DFT results

NiCoSnS4 (space group Imma, #74) | r²SCAN+rVV10 | ΔHf -0.5 eV per atom
TiFe6Ga6 (space group Immm, #71) | r²SCAN | ΔHf -0.2 eV per atom
HfIn2 (space group Cmcm, #63) | r²SCAN | ΔHf -0.2 eV per atom
Y2Ir4AlSi3 (space group P-4m2, #115) | r²SCAN | ΔHf -1.1 eV per atom
Hf2MnAu (space group P4/mmm) | r²SCAN | ΔHf -0.3 eV per atom
Cd3ZnSe3Te (space group Pm, #6) | WC (remark: doubtful: it includes the strain energy of another functional's geometry) | ΔHf -0.5 eV per atom
L21 Rh2CuSn | r²SCAN+rVV10 | ΔHf -0.4 eV per atom
ZrSnTe3 (space group C2/m, #12) | HSE | ΔHf -0.7 eV per atom
Lu2Co3NiTl2 (space group Pmm2, #25) | r²SCAN | ΔHf -0.2 eV per atom
PaBC (space group Cmcm, #63) | r²SCAN | ΔHf -0.7 eV per atom
Ni2FeS3 (space group Pnma) | r²SCAN | ΔHf -0.5 eV per atom
Cd6Se5Te (space group P-3m1, #164) | GGA-PBEsol | ΔHf -0.4 eV per atom